rhombohedral SrS2O6 (R3, #146) / r²SCAN+rVV10 / shortest S–O bond length: 1.46 Å / shortest Sr–O bond length: 2.51 Å
amorphous HfAl2O5, interstitial Ca, mean over sites / HSE06 hybrid DFT (remark: this method missed its lab check; a learned potential made the glass; only 2 of 6 sites gave a value) / vertical (Franck–Condon) 0 → +1 transition level above the VBM: 2.92 eV / 0 → +1 charge transition level below the conduction band bottom, atoms fixed in the relaxed structure of charge state 0: 3.02 eV
tetragonal Ba2HfO4 (I4/mmm, #139), interstitial hydrogen atom / HSE06 hybrid DFT / (+1/-1) transition level above the valence band: 3.31 eV / (+1/-1) transition level below the conduction band: 1.54 eV
monoclinic BaCa(CO3)2 (P21/m, #11), positive charge carriers (holes) / r²SCAN+SOC / Seebeck coefficient (1e+18 cm⁻³ doping, 600 K): 727 μV/K / Seebeck coefficient (1e+19 cm⁻³ doping, 600 K): 529 μV/K / Seebeck coefficient (1e+20 cm⁻³ doping, 600 K): 332 μV/K / Seebeck coefficient (1e+21 cm⁻³ doping, 600 K): 146 μV/K
orthorhombic YScN2 (Pmmn, #59) / DFT (PBEsol) / heat of formation: -1.94 eV atom⁻¹
trigonal NaLiBe2P2 (P-3m1, #164) / WC / conduction-band effective mass: 0.40 m0
amorphous Ge31Si38Se31 (at.%) / r²SCAN+rVV10 (remark: a learned potential made the glass) / average Born effective charge of Ge: 0.64 e / average Born effective charge of Se: -1.80 e / average Born effective charge of Si: 0.96 e
tetragonal CdHgZn2Se4 (I-4, #82) / MACE-MPA-0+D3(BJ) (machine-learned potential) / B0: 54 GPa
face-centered cubic Ir / r2SCAN meta-GGA / ρ: 22.48 g/cc / ΔE vs. competing phases: -2 meV/atom / atomisation energy per atom: 7.10 eV atom⁻¹ / DOS at the Fermi level: 0.87 per eV per atom [expt.: density 22.5 g/cm³ (fcc, 293 K), cohesive energy 665.3 kJ/mol, or 6.895 eV per atom (fcc, atomisation enthalpy at 298 K)]
amorphous Hf0.39La0.35Zr0.26O0.86N0.65 / r²SCAN with HSE06's shift (remark: a learned potential made the glass) / calculated Tauc optical gap: 3.149 eV / refractive index at 633 nm: 2.421
CsCl-type TiFe / r²SCAN+SOC (remark: The undoped crystal's own electrons and holes change the coefficient by 10 μV/K or more up to 10²¹ per cm³ at 300 K, up to 10²¹ at 600 K and up to 10²¹ at 900 K, and the second set's often at heavier doping and lower temperature too. Those values hang on the overlap, and on giving electrons and holes the same relaxation time. HSE06 gives these bands no gap) / intrinsic σ/τ at 300 K: 280 ×10¹⁸ per Ω m s / intrinsic σ/τ at 600 K: 280 ×10¹⁸ per Ω m s / intrinsic σ/τ at 900 K: 290 ×10¹⁸ per Ω m s
Cs2TcF7 (C2/c) / r2SCAN meta-GGA / cell volume per atom: 18.4 Å³ per atom